First-principles data

1. Li2SiS3 (space group #9): LC-ωPBE cell volume per atom 19.0 Å3/atom